Compound, Space group, System, Theory, Remark, Result
YLuV2O8, I-4, on the lattice of LuInV2O8, HSE06, -, lowest optical phonon frequency at Γ (imaginary shown as negative) 133.8 1/cm
L10 CrPt, P4/mmm, -, r2SCAN+SOC, -, Cr orbital moment for magnetization along the c axis 0.019 Bohr magnetons; orbital moment μL of Cr for spins parallel to the a axis 0.049 Bohr magnetons
ordered ferroelectric Hf0.5Zr0.5O2, -, "migration of the Fe interstitial, q=0, unpaired electrons: 2", RPA+ on HSE06's orbitals, this method missed its lab check, energy barrier to migration along [1 0 0] 1.71 eV
rhombohedral LaSc2Ag2Sn2, R-3m, -, r2SCAN, -, formation energy per atom -0.55 eV per atom
monoclinic Sr2ZnGa3, Cm, -, r2SCAN, -, formation energy per atom -0.50 eV per atom
Mg16Hg16ZnSe16S16, P1, no spin, r2SCAN+rVV10, -, V/N 25.4 Å³ per atom
monoclinic MnInSnCl5, C2/c, -, r2SCAN+U+rVV10, -, energy above hull (E_hull) 107 meV atom⁻¹; calculated density 3.21 g/cm^3; formation energy per atom including spin-orbit coupling -1.188 eV per atom
a-Si29.7Mg7.9O52.4N10, -, -, r2SCAN+rVV10, a learned potential made the glass; this method failed its lab check; its conductivities tend to be low, kAF (T = 300 K) 0.993 W/m-K; Dth at room temperature 0.512 mm²/s
orthorhombic Mg8RhIr2, Immm, -, r2SCAN, -, energy width ΔE of the hyperbolic window 0.00 eV; avg. Im ε_inter for λ from 800 to 2500 nm 34
monoclinic ordered In0.75Ga0.25N, Cm, "N-on-In antisite, Wyck. 2a, frac. coords. 0 0 0", r2SCAN with HSE06 band edges, further charges may be stable, transition level ε(+/2+) measured from the VBM 0.98 eV; transition level ε(+/2+) measured down from the CBM 0.03 eV
cubic Nb3Al3C, Fd-3m, -, r2SCAN, -, elastic stiffness constant C11 360 GPa; elastic stiffness constant C12 101 GPa; elastic stiffness constant C44 113 GPa
tetragonal Ba4As2S, I-42d, -, r2SCAN+SOC, -, intrinsic Seebeck coefficient along the a axis at 900 K -374 μV K⁻¹; intrinsic Seebeck coefficient along the c axis at 900 K -436 μV K⁻¹
orthorhombic Au2SnBi, Pmmn, "(100) face, thickness t = 8.8 Å", r2SCAN+SOC, -, work function Φ 4.42 eV
SrCr2P2, I4/mmm, -, r2SCAN, -, 3d orbital population per Cr atom (occupied states) 5.1; barycentre of the filled part of the Cr 3d band referenced to the Fermi energy -2.15 eV; 3p orbital population per P atom (occupied states) 4.2; barycentre of the filled part of the P 3p band referenced to the Fermi energy -3.53 eV
tetragonal Ni9Ge4B2, I-42m, -, r2SCAN, -, Vzz at the Ge nucleus 11.7 ×10²¹ V/m²; ηQ(Ge) 0.01; Ge quadrupolar coupling constant CQ (absolute value) 55.5 MHz; highest-frequency Ge NQR line 9.25 MHz; Vzz at the B nucleus 0.76 ×10²¹ V/m²; ηQ(B) 0.15
trigonal Ti3VGe2C2, P3m1, -, r2SCAN, -, Bader partial charge averaged over Ti sites 1.53 e; Bader partial charge averaged over V sites 1.29 e; Bader partial charge averaged over Ge sites -0.97 e; Bader partial charge averaged over C sites -1.97 e